DFT results

Formula	Space group	Theory	Result
Sr2CuO3	Immm	r²SCAN	conventional cell volume 173.6 Å³; number of atoms in the cell 12
cubic CuLi<sub>3</sub>	Pm-3m	PBE	unit-cell volume 61.67 Å³; number of atoms in the cell 4
trigonal N<sub>3</sub>TiWZr	P3m1	PBE	unit-cell volume (Z = 1) 63.63 Å³; volume per atom 10.60 Å³
BaEr2CuO5	Pnma	r2SCAN+U	unit-cell volume 479.5 Å³; number of atoms in the cell 36; volume per atom 13.32 Å³
orthorhombic B<sub>3</sub>InN<sub>3</sub>P	Amm2	r²SCAN	unit cell volume (Z = 2) 231.9 Å³
rhombohedral N<sub>4</sub>SnSr<sub>2</sub>Zn<sub>2</sub>	R-3m	r2SCAN+rVV10	unit cell volume (hexagonal axes, Z = 3) 370.4 Å³
Sr4SbPBr2	I-4m2	mBEEF	cell volume V 563.0 Å³; number of formula units Z 2
monoclinic CoPtTi<sub>2</sub>Zr<sub>2</sub>	C2/m	PBEsol	unit cell volume 198.2 Å³; number of atoms in the cell 12
orthorhombic AuLiS<sub>2</sub>	Pnnm	MACE-MPA-0 (machine-learned potential)	unit-cell volume (Z = 2) 162.0 Å³; volume per atom 20.25 Å³
Zr4C3	R-3m	HSE06	volume of the unit cell (hexagonal axes) 310.8 Å³; number of formula units Z 3; volume per atom 14.80 Å³
cubic KO<sub>6</sub>Os<sub>2</sub>	Fd-3m	r²SCAN	cell volume V 1027 Å³; number of atoms in the cell 72; volume per atom 14.26 Å³
tetragonal Ga<sub>3</sub>Ru<sub>4</sub>Zr	P4/mmm	HSE06	unit cell volume 114.4 Å³; number of formula units Z 1